First-principles data

r2SCAN meta-GGA run on lithium tantalum nitride (Li4TaN3) (Ibca, #73) finished: m_e* along a = 0.54 m0, m_e* along c = 1.4 m0, b-axis electron effective mass = 7.2 m0
r2SCAN meta-GGA run on BaSbF5 (Pbcm, #57) finished: m_e* along c = 0.69 m0, m_e* along a = 0.77 m0, b-axis electron effective mass = 0.83 m0
r2SCAN meta-GGA run on potassium cadmium fluoride (K2Cd3F8) (C2/m, #12) finished: b-axis electron effective mass = 0.56 m0, m_e* along c = 0.57 m0, effective mass of electrons normal to the (100) plane = 0.74 m0
r2SCAN meta-GGA run on rubidium magnesium hydride (Rb3Mg2H7) (I4/mmm, #139) finished: electron mass m* in the basal (ab) plane = 0.65 m0, m_e* along c = 9.8 m0